Calculations on CsRbH2S2 (Pm) with DFT-PBEsol yield a conventional cell volume (6 atoms) of 166.0 Å³ and a volume per atom of 27.67 Å³. With GFN1-xTB (tight binding), we obtain for Si₂CGe (P6̄m2) a unit cell volume of 99.62 Å³, a number of atoms in the cell of 4 and a volume per atom of 24.90 Å³. With r2SCAN+D4, we obtain for C₂H₂N₃Cl (Cmc2₁) a volume of the conventional unit cell of 425.0 Å³ and a number of atoms in the cell of 32. With DFT-r2SCAN, we obtain for BaBe₂Ge₂O₇ (Pmn2₁) a unit-cell volume (24 atoms) of 284.2 Å³ and a volume per atom of 11.84 Å³. Calculations on alpha-quartz-type CO₂ with SevenNet-l3i5 (machine-learned potential) yield a cell volume V of 68.69 Å³ and a number of formula units Z of 3. Calculations on CaBe₃O₄ (Ama2) with DFT-r2SCAN yield a unit cell volume (32 atoms) of 307.8 Å³. With r2SCAN+rVV10, we obtain for CuTa₂S₄ (P3m1) a cell volume V (7 atoms) of 123.1 Å³ and a volume per atom of 17.59 Å³. Calculations on SnGe₂S₆ (C2/c) with AM05 yield a volume of the conventional unit cell of 928.5 Å³ and a number of formula units Z of 4.